Simulation summary

When LaScNi10 (Pmmm) is calculated with r2SCAN, the cell volume V (Z = 1) is 159.0 Å³. When Ga2GeI8 (C2/m) is calculated with rev-vdW-DF2, the volume of the unit cell (22 atoms) is 876.7 Å³. When BaTeSe2 (P4mm) is calculated with PBEsol, the unit cell volume (Z = 1) is 121.4 Å³ and the volume per atom is 30.35 Å³. When Ta5Mo (P-3m1) is calculated with SevenNet-0 (machine-learned potential), the conventional cell volume (Z = 1) is 106.7 Å³. We ran r2SCAN on Ta4CN3 (Pm-3m) and found that its cell volume (Z = 1) is 85.92 Å³. When LaSiGeTaO8 (I-4m2) is calculated with PBEsol, the conventional cell volume is 291.2 Å³ and the number of formula units Z is 2. We ran B3LYP on lanthanum oxide bromide (P4/nmm) (remark: it relaxed far from the starting structure) and found that its volume of the unit cell is 204.5 Å³ and its number of formula units Z is 2. We ran r2SCAN on MgV3O8 (C2/m) and found that its cell volume V (Z = 2) is 285.2 Å³. We ran r2SCAN on Na2ZrGe2O7 (P-1) and found that its cell volume V is 322.8 Å³, its number of atoms in the cell is 24 and its volume per atom is 13.45 Å³. When luzonite Al0.25Ga0.75As (P-43m) is calculated with PBEsol, the unit cell volume (8 atoms) is 184.1 Å³ and the volume per atom is 23.01 Å³. When PbSnCl4 (R-3m) is calculated with MACE-MPA-0 (machine-learned potential), the unit cell volume (hexagonal axes) is 518.6 Å³ and the number of atoms in the cell is 18. We ran PBEsol on lithium azide (I4/mcm) and found that its cell volume V is 165.2 Å³ and its number of formula units Z is 4. We ran PBEsol on Pb2LaVO6 (Pmm2) and found that its unit cell volume (Z = 1) is 164.3 Å³. We ran PET-OMat-S (machine-learned potential) on RuCoCu4Au3 (Imm2) and found that its unit cell volume is 256.2 Å³ and its number of formula units Z is 2. We ran PET-OMat-S (machine-learned potential) on Hf2ZrCN2 (Fmmm) and found that its conventional cell volume (24 atoms) is 291.2 Å³. We ran PET-MAD-S 1.6 (machine-learned potential) on Mg2ZnO3 (P4_2/mmc) and found that its unit cell volume (12 atoms) is 173.0 Å³ and its volume per atom is 14.42 Å³. We ran r2SCAN on Zr2Pd2AlSb (I-42d) and found that its cell volume is 495.4 Å³ and its number of atoms in the cell is 24. When Y2Bi (Pnma) is calculated with r²SCAN+rVV10, the cell volume is 354.6 Å³ and the number of atoms in the cell is 12. We ran r2SCAN on lithium rhenate(VII) (F-43m) and found that its unit-cell volume (24 atoms) is 601.2 Å³ and its volume per atom is 25.05 Å³. When MnHf2O5 (Cmcm) is calculated with PBE, the volume of the conventional unit cell (32 atoms) is 447.7 Å³. We ran PBEsol on La4CoCl5 (C2/m) and found that its unit cell volume (20 atoms) is 584.3 Å³. We ran PBEsol on Sr2TaNO3 (Cmcm) and found that its unit cell volume (28 atoms) is 407.6 Å³. We ran MACE-MPA-0+D3(BJ) (machine-learned potential) on ordered Mg0.75Zn0.25O (P3m1) and found that its unit cell volume is 95.47 Å³, its number of atoms in the cell is 8 and its volume per atom is 11.93 Å³. When CoPtGeSi (Pmn2_1) is calculated with MACE-MPA-0 (machine-learned potential), the unit cell volume (Z = 2) is 114.3 Å³.